Q: What does DFT-PBEsol give for Ta3Nb3C4 in Amm2?
A: The volume of the conventional unit cell is 236.4 Å³ and the number of formula units Z is 2.

Task: estimate the DFT-PBEsol result for KAlSeTe in I212121.
Answer: volume of the conventional unit cell 510.8 Å³, number of atoms in the cell 16 and volume per atom 31.93 Å³

Q: What does PET-OMat-S (machine-learned potential) give for Al$_{4}$PtSc$_{2}$Ge$_{2}$ in I4/mmm?
A: The volume of the conventional unit cell (Z = 2) is 328.5 Å³.

Task: estimate the PET-OMat-S (machine-learned potential) result for Ag$_{4}$Au in I4/mmm.
Answer: volume of the conventional unit cell (Z = 2) 178.3 Å³

Task: estimate the DFT-PBEsol result for SrCaTa2O6 in Amm2.
Answer: volume of the conventional unit cell 239.5 Å³, number of formula units Z 2 and volume per atom 11.98 Å³

Task: estimate the DFT-PBEsol result for Sn$_{2}$Au$_{3}$Ge$_{2}$ in C2/m.
Answer: volume of the conventional unit cell 294.9 Å³ and number of atoms in the cell 14

Q: What does r2SCAN+rVV10 give for Li4Te in R-3m?
A: The volume of the conventional unit cell (hexagonal axes, Z = 6) is 597.6 Å³.

Task: estimate the DFT-r2SCAN result for Pb$_{4}$CdS$_{3}$Se$_{2}$ in I4/mmm.
Answer: volume of the conventional unit cell 539.3 Å³ and number of atoms in the cell 20

Task: estimate the PET-MAD-S 1.6 (machine-learned potential) result for Ba2AlVO6 in Fm-3m.
Answer: volume of the conventional unit cell 475.5 Å³, number of atoms in the cell 40 and volume per atom 11.89 Å³

Task: estimate the DFT-r2SCAN result for ZnGeN2 in P21/c.
Answer: volume of the conventional unit cell 191.2 Å³ and number of formula units Z 4

Q: What does DFT-r2SCAN give for PdCa$_{2}$N$_{2}$ in I4/mmm?
A: The volume of the conventional unit cell is 158.1 Å³ and the number of atoms in the cell is 10.

Task: estimate the N12 result for Tl$_{3}$OI in Pm$\bar{3}$m.
Answer: volume of the conventional unit cell 148.6 Å³, number of atoms in the cell 5 and volume per atom 29.72 Å³

Q: What does DFT-PBE give for ZrGe in P63/mmc?
A: The volume of the conventional unit cell is 86.13 Å³, the number of atoms in the cell is 4 and the volume per atom is 21.53 Å³.

Q: What does PET-OMAD-S (machine-learned potential) give for GaInPSb in Pmm2?
A: The volume of the conventional unit cell is 107.1 Å³ and the number of formula units Z is 1.

Q: What does BEEF-vdW give for AlAgSTe in Cc?
A: The volume of the conventional unit cell is 427.8 Å³ and the number of atoms in the cell is 16.

Q: What does DFT-PBEsol give for InGa4Sb5 in R3m?
A: The volume of the conventional unit cell (hexagonal axes) is 892.4 Å³, the number of formula units Z is 3 and the volume per atom is 29.75 Å³.